Within r²SCAN, BaH2SiP4O14 (P-1) (at 300 K) is found to have an a-axis lattice thermal conductivity of a single 100 nm grain of 3.2 W m-1 K-1, a κL ∥ b (within one 100 nm grain) of 2.5 W m-1 K-1 and a lattice thermal conductivity κL of an individual 100 nm crystallite along the c axis of 1.2 W m-1 K-1.
monoclinic YSbF8 (P2_1/m) (at 300 kelvin) was studied in r²SCAN, where its a-axis lattice thermal conductivity of a single 100 nm grain equals 0.93 W m-1 K-1, its κL ∥ b (within one 100 nm grain) equals 1.7 W m-1 K-1 and its lattice thermal conductivity κL of an individual 100 nm crystallite along the c axis equals 1.1 W m-1 K-1.
BaBPO5 (P3221) (at 600 K) was studied in r²SCAN, where its a-axis lattice thermal conductivity of a single 100 nm grain equals 0.91 W m-1 K-1, its κL ∥ b (within one 100 nm grain) equals 0.91 W m-1 K-1 and its lattice thermal conductivity κL of an individual 100 nm crystallite along the c axis equals 2.9 W m-1 K-1.
Within r²SCAN, rhombohedral CuHPO4 (R-3) (at 300 kelvin) is found to have an a-axis lattice thermal conductivity of a single 100 nm grain of 1.9 W m-1 K-1 and a κL ∥ b (within one 100 nm grain) of 1.9 W m-1 K-1.
Within r²SCAN, trigonal Tm2O2S (P-3m1) (at 300 kelvin) is found to have an a-axis lattice thermal conductivity of a single 100 nm grain of 11 W m-1 K-1, a κL ∥ b (within one 100 nm grain) of 11 W m-1 K-1 and a lattice thermal conductivity κL of an individual 100 nm crystallite along the c axis of 5.1 W m-1 K-1.
Within r²SCAN, tetragonal AlSbO4 (I4_1md) (at 600 kelvin) is found to have an a-axis lattice thermal conductivity of a single 100 nm grain of 7.7 W m-1 K-1, a κL ∥ b (within one 100 nm grain) of 7.7 W m-1 K-1 and a lattice thermal conductivity κL of an individual 100 nm crystallite along the c axis of 8.9 W m-1 K-1.
orthorhombic Zn2GaTaN4 (Pmn2_1) (at 300 kelvin) was studied in r²SCAN, where its a-axis lattice thermal conductivity of a single 100 nm grain equals 14 W m-1 K-1, its κL ∥ b (within one 100 nm grain) equals 12 W m-1 K-1 and its lattice thermal conductivity κL of an individual 100 nm crystallite along the c axis equals 16 W m-1 K-1.
rhombohedral ZnSnSbAs (R3m) (at 300 kelvin) was studied in r²SCAN+rVV10, where its a-axis lattice thermal conductivity of a single 100 nm grain equals 6.3 W m-1 K-1, its κL ∥ b (within one 100 nm grain) equals 6.3 W m-1 K-1 and its lattice thermal conductivity κL of an individual 100 nm crystallite along the c axis equals 3.0 W m-1 K-1.